Boltzmann equation in r2SCAN+rVV10, with Li's mass set to 2 gives LiBSe<sub>2</sub> [I-42d] (temperature: 300, grain: 20, mass of: Li, mass: 2.0) a share of the lattice thermal conductivity that is tunnelling between modes at 300 K by the Boltzmann equation in r2SCAN, with one element's mass changed of 2.00 %, a share of the heat-carrying phonons' scattering that is by four-phonon collisions at 300 K by the Boltzmann equation in r2SCAN, with one element's mass changed of 4.0 %, a free path beyond which half of the heat is carried at 300 K by the Boltzmann equation in r2SCAN, with one element's mass changed of 60.6 nm, a lattice thermal conductivity along a at 300 K by the Boltzmann equation in r2SCAN, with one element's mass changed of 11.15 W/(m K), a lattice thermal conductivity along b at 300 K by the Boltzmann equation in r2SCAN, with one element's mass changed of 11.15 W/(m K) and a lattice thermal conductivity along c at 300 K by the Boltzmann equation in r2SCAN, with one element's mass changed of 12.84 W/(m K). Boltzmann equation in r2SCAN, with Au's mass set to 107.9 gives ordered AuGa<sub>0.5</sub>Al<sub>0.5</sub>O<sub>2</sub> [P-3m1] (temperature: 300, mass of: Au, mass: 107.9) a share of the lattice thermal conductivity that is tunnelling between modes at 300 K by the Boltzmann equation in r2SCAN, with one element's mass changed of 1.00 %, a share of the heat-carrying phonons' scattering that is by four-phonon collisions at 300 K by the Boltzmann equation in r2SCAN, with one element's mass changed of 10.0 %, a free path beyond which half of the heat is carried at 300 K by the Boltzmann equation in r2SCAN, with one element's mass changed of 44.9 nm, a lattice thermal conductivity along a at 300 K by the Boltzmann equation in r2SCAN, with one element's mass changed of 26.46 W/(m K), a lattice thermal conductivity along b at 300 K by the Boltzmann equation in r2SCAN, with one element's mass changed of 26.46 W/(m K) and a lattice thermal conductivity along c at 300 K by the Boltzmann equation in r2SCAN, with one element's mass changed of 26.44 W/(m K). Boltzmann equation in r2SCAN, with S's mass set to 5.8 gives chalcopyrite copper aluminium disulphide (temperature: 300, mass of: S, mass: 5.8) a share of the lattice thermal conductivity that is tunnelling between modes at 300 K by the Boltzmann equation in r2SCAN, with one element's mass changed of 0.85 %, a share of the heat-carrying phonons' scattering that is by four-phonon collisions at 300 K by the Boltzmann equation in r2SCAN, with one element's mass changed of 19.3 %, a free path beyond which half of the heat is carried at 300 K by the Boltzmann equation in r2SCAN, with one element's mass changed of 411.3 nm, a lattice thermal conductivity along a at 300 K by the Boltzmann equation in r2SCAN, with one element's mass changed of 10.70 W/(m K), a lattice thermal conductivity along b at 300 K by the Boltzmann equation in r2SCAN, with one element's mass changed of 10.70 W/(m K) and a lattice thermal conductivity along c at 300 K by the Boltzmann equation in r2SCAN, with one element's mass changed of 11.30 W/(m K). Boltzmann equation in r2SCAN, with Y's mass set to 175 gives PbYBi3Si3O13 [P63] (temperature: 300, mass of: Y, mass: 175.0) a share of the lattice thermal conductivity that is tunnelling between modes at 300 K by the Boltzmann equation in r2SCAN, with one element's mass changed of 55.29 %, a share of the heat-carrying phonons' scattering that is by four-phonon collisions at 300 K by the Boltzmann equation in r2SCAN, with one element's mass changed of 17.2 %, a free path beyond which half of the heat is carried at 300 K by the Boltzmann equation in r2SCAN, with one element's mass changed of 15.8 nm, a lattice thermal conductivity along a at 300 K by the Boltzmann equation in r2SCAN, with one element's mass changed of 0.99 W/(m K), a lattice thermal conductivity along b at 300 K by the Boltzmann equation in r2SCAN, with one element's mass changed of 0.99 W/(m K) and a lattice thermal conductivity along c at 300 K by the Boltzmann equation in r2SCAN, with one element's mass changed of 1.02 W/(m K). Boltzmann equation in r2SCAN+rVV10, with Sr's mass set to 40.1 predicts that BaSrMgAs2 [Cmc21] (temperature: 300, mass of: Sr, mass: 40.1) has a share of the lattice thermal conductivity that is tunnelling between modes at 300 K by the Boltzmann equation in r2SCAN, with one element's mass changed of 3.05 %, a share of the heat-carrying phonons' scattering that is by four-phonon collisions at 300 K by the Boltzmann equation in r2SCAN, with one element's mass changed of 5.1 %, a free path beyond which half of the heat is carried at 300 K by the Boltzmann equation in r2SCAN, with one element's mass changed of 30.5 nm, a lattice thermal conductivity along a at 300 K by the Boltzmann equation in r2SCAN, with one element's mass changed of 3.41 W/(m K), a lattice thermal conductivity along b at 300 K by the Boltzmann equation in r2SCAN, with one element's mass changed of 1.80 W/(m K) and a lattice thermal conductivity along c at 300 K by the Boltzmann equation in r2SCAN, with one element's mass changed of 2.41 W/(m K). Boltzmann equation in r2SCAN, with Zn's mass set to 24.3 gives wurtzite-derived Zn<sub>2</sub>PN<sub>3</sub> (temperature: 300, mass of: Zn, mass: 24.3) a share of the lattice thermal conductivity that is tunnelling between modes at 300 K by the Boltzmann equation in r2SCAN, with one element's mass changed of 0.76 %, a share of the heat-carrying phonons' scattering that is by four-phonon collisions at 300 K by the Boltzmann equation in r2SCAN, with one element's mass changed of 3.3 %, a free path beyond which half of the heat is carried at 300 K by the Boltzmann equation in r2SCAN, with one element's mass changed of 214.9 nm, a lattice thermal conductivity along a at 300 K by the Boltzmann equation in r2SCAN, with one element's mass changed of 39.27 W/(m K), a lattice thermal conductivity along b at 300 K by the Boltzmann equation in r2SCAN, with one element's mass changed of 39.32 W/(m K) and a lattice thermal conductivity along c at 300 K by the Boltzmann equation in r2SCAN, with one element's mass changed of 48.17 W/(m K). Boltzmann equation in r2SCAN, with Cd's mass set to 65.4 predicts that ordered Cd<sub>0.25</sub>Zn<sub>0.75</sub>S [I-42m] (temperature: 300, mass of: Cd, mass: 65.4) has a share of the lattice thermal conductivity that is tunnelling between modes at 300 K by the Boltzmann equation in r2SCAN, with one element's mass changed of 1.04 %, a share of the heat-carrying phonons' scattering that is by four-phonon collisions at 300 K by the Boltzmann equation in r2SCAN, with one element's mass changed of 20.0 %, a free path beyond which half of the heat is carried at 300 K by the Boltzmann equation in r2SCAN, with one element's mass changed of 249.8 nm, a lattice thermal conductivity along a at 300 K by the Boltzmann equation in r2SCAN, with one element's mass changed of 20.93 W/(m K), a lattice thermal conductivity along b at 300 K by the Boltzmann equation in r2SCAN, with one element's mass changed of 20.93 W/(m K) and a lattice thermal conductivity along c at 300 K by the Boltzmann equation in r2SCAN, with one element's mass changed of 20.39 W/(m K). Boltzmann equation in r2SCAN, with Ru's mass set to 55.9 gives FeRuP<sub>8</sub> [C2] (temperature: 300, mass of: Ru, mass: 55.9) a share of the lattice thermal conductivity that is tunnelling between modes at 300 K by the Boltzmann equation in r2SCAN, with one element's mass changed of 0.27 %, a share of the heat-carrying phonons' scattering that is by four-phonon collisions at 300 K by the Boltzmann equation in r2SCAN, with one element's mass changed of 2.9 %, a free path beyond which half of the heat is carried at 300 K by the Boltzmann equation in r2SCAN, with one element's mass changed of 76.7 nm, a lattice thermal conductivity along a at 300 K by the Boltzmann equation in r2SCAN, with one element's mass changed of 38.83 W/(m K), a lattice thermal conductivity along b at 300 K by the Boltzmann equation in r2SCAN, with one element's mass changed of 31.25 W/(m K) and a lattice thermal conductivity along c at 300 K by the Boltzmann equation in r2SCAN, with one element's mass changed of 27.27 W/(m K).